Calculated properties

PBEsol+DMFT gives SnFe₃Ge₂ (P6/mmm) (uniaxial strain ε = -1% along [112̄0]) a Sommerfeld constant of 136.44 mJ/(mol K²).
PBEsol+DMFT gives YCr2Si2 (I4/mmm) (+1% biaxial strain in the (001) plane) a Sommerfeld constant of 58.15 mJ/(mol K²).
PBEsol+DMFT predicts that Co4Sn (R-3m) has a Sommerfeld constant of 124.00 mJ/(mol K²).
PBEsol+DMFT gives HfTi₂Pt₉ (P3̄m1) a Sommerfeld constant of 7.86 mJ/(mol K²).
PBEsol+DMFT gives BaTiSe₃ (Pm3̄m) a Sommerfeld constant of 3.420 mJ/(mol K²).
PBEsol+DMFT predicts that CoRuNiAl (P4/mmm) (2 + 2 superlattice) has a Sommerfeld constant of 28.388 mJ/(mol K²).
PBEsol+DMFT gives V5Al (Cmmm) a Sommerfeld constant of 19.686 mJ/(mol K²).
PBEsol+DMFT gives Nb5Se2 (I4/mmm) a Sommerfeld constant of 15.421 mJ/(mol K²).
PBEsol+DMFT predicts that Co3PtCu2 (Amm2) has a Sommerfeld constant of 152.58 mJ/(mol K²).
PBEsol+DMFT predicts that LaRu₂AsSi (I4mm) has a Sommerfeld constant of 4.795 mJ/(mol K²).
PBEsol+DMFT predicts that Nb₂ZnAl₃ (P6₃/mmc) has a Sommerfeld constant of 4.626 mJ/(mol K²).
PBEsol+DMFT gives Sr₂RuGa (R3m) ((0001) plane strained biaxially by +0.75%) a Sommerfeld constant of 10.768 mJ/(mol K²).
PBEsol+DMFT predicts that Y₂Ni₄AlSi₃ (P4̄m2) ((001) plane strained biaxially by -0.8%) has a Sommerfeld constant of 15.21 mJ/(mol K²).
PBEsol+DMFT predicts that corundum V₂O₃ (R3̄c) ((112̄0) plane strained biaxially by +2%, remaining dimensions unchanged) has a Sommerfeld constant of 56.05 mJ/(mol K²).
PBEsol+DMFT gives Hf₄NiZn (Cmmm) a Sommerfeld constant of 7.560 mJ/(mol K²).
PBEsol+DMFT predicts that Co₃NiAl₄ (Im3̄m) (constrained to the Co₃PtAl₄ lattice) has a Sommerfeld constant of 28.280 mJ/(mol K²).
PBEsol+DMFT predicts that Sc₂NiAs (Amm2) ((001) plane strained biaxially by -2%) has a Sommerfeld constant of 5.424 mJ/(mol K²).
PBEsol+DMFT gives MoOBr₂ (C2/m) (under 2 GPa pressure) a Sommerfeld constant of 4.872 mJ/(mol K²).
PBEsol+DMFT predicts that ScNi₂Al (P6₃/mmc) has a Sommerfeld constant of 8.240 mJ/(mol K²).
PBEsol+DMFT gives IrCo₂Ni (I4/mmm) a Sommerfeld constant of 18.476 mJ/(mol K²).
PBEsol+DMFT predicts that the (100) face of LaNi₂SbN (Cmcm) (3.8 Å thick) has a Sommerfeld constant of 10.695 mJ/(mol K²).
PBEsol+DMFT predicts that Fe3Al2Ge (P-3m1) (on the lattice of Fe3Al2Si) has a Sommerfeld constant of 22.068 mJ/(mol K²).
PBEsol+DMFT predicts that Cu₅Co₇ (P3m1) (constrained to the Rh₅Co₇ lattice) has a Sommerfeld constant of 226.9 mJ/(mol K²).
PBEsol+DMFT predicts that CoNi4Cu3 (P3m1) (on the lattice of CoAg4Cu3) has a Sommerfeld constant of 96.64 mJ/(mol K²).
PBEsol+DMFT predicts that D022 NbAl₃ ((110) plane strained biaxially by +1%) has a Sommerfeld constant of 1.716 mJ/(mol K²).
PBEsol+DMFT predicts that LaPdGaSi (Cmcm) has a Sommerfeld constant of 4.820 mJ/(mol K²).
PBEsol+DMFT predicts that InPd₄BiSb₂ (Cm) (Cm ordering) has a Sommerfeld constant of 6.488 mJ/(mol K²).
PBEsol+DMFT gives Nb₃MoN₂ (P3m1) a Sommerfeld constant of 9.450 mJ/(mol K²).
PBEsol+DMFT predicts that a free-standing 2D crystal of NbFeSe₂ (P2₁/c) (number of layers: 2) has a Sommerfeld constant of 41.12 mJ/(mol K²).
PBEsol+DMFT predicts that YMn₃Ga₉ (C2/m) has a Sommerfeld constant of 61.76 mJ/(mol K²).
PBEsol+DMFT predicts that MoNi₃ (P6₃/mmc) has a Sommerfeld constant of 12.772 mJ/(mol K²).
PBEsol+DMFT gives NbSnS₂Se₂ (P1̄) a Sommerfeld constant of 7.914 mJ/(mol K²).